| crystal | space group | case | method | remark | peak relaxation-time-normalized power factor at 300 K [×10¹⁰ W/(m K² s)] | peak relaxation-time-normalized power factor at 600 K [×10¹⁰ W/(m K² s)] | peak relaxation-time-normalized power factor at 900 K [×10¹⁰ W/(m K² s)] |
|---|---|---|---|---|---|---|---|
| In2 O7 Sn2 | #227 | positive charge carriers (holes) | r²SCAN + spin-orbit coupling | The undoped crystal's own electrons and holes change the coefficient by 10 μV/K or more up to 10¹⁸ per cm³ at 900 K, and the second set's often at heavier doping and lower temperature too. Those values hang on the gap, and on giving electrons and holes the same relaxation time. r2SCAN usually makes a gap too narrow. HSE06 gives these bands a gap of 1.96 eV | 20 | 46 | 61 |
| BaPtS2 | Cmcm | holes | HSE06 + spin-orbit coupling | - | 22 | 39 | 49 |